Computed values

Sc2NiRh [P4/mmm] | r²SCAN | L* value: 68 | a*: 11 | CIELAB b*: 9 | colour coordinate C* (CIELAB): 15
MgPdAuGa [F-43m] | r²SCAN | L* value: 71 | a*: 37 | CIELAB b*: -2 | colour coordinate C* (CIELAB): 37
CaPd2Si3 [C2/m] | r²SCAN | L* value: 79 | a*: -1 | CIELAB b*: 7 | colour coordinate C* (CIELAB): 7
Ba6Au5P [Immm] | r²SCAN | L* value: 68 | a*: 1 | CIELAB b*: 15 | colour coordinate C* (CIELAB): 15
Ga12Al6Ge [R-3] | r²SCAN | L* value: 92 | a*: 1 | CIELAB b*: 2 | colour coordinate C* (CIELAB): 2
Mg3InGa7 [Cmcm] | r²SCAN | L* value: 89 | a*: 1 | CIELAB b*: -2 | colour coordinate C* (CIELAB): 3
SmAuSn [P63mc] | r²SCAN | L* value: 81 | a*: -2 | CIELAB b*: 4 | colour coordinate C* (CIELAB): 4
MgSc6Te8 [Fm-3m] | r2SCAN+rVV10 | L* value: 62 | a*: -3 | CIELAB b*: -11 | colour coordinate C* (CIELAB): 11
LaYIr4 [F-43m] | r²SCAN | L* value: 84 | a*: 3 | CIELAB b*: 5 | colour coordinate C* (CIELAB): 5
Ni3ZnB [Pmma] | r²SCAN | L* value: 79 | a*: 1 | CIELAB b*: 4 | colour coordinate C* (CIELAB): 4
Sc3RuAu2 [P4/mmm] | r²SCAN | L* value: 73 | a*: 0.00 | CIELAB b*: 9 | colour coordinate C* (CIELAB): 9
Y2Ir2Zn15 [R-3m] | r²SCAN | L* value: 82 | a*: 2 | CIELAB b*: 6 | colour coordinate C* (CIELAB): 6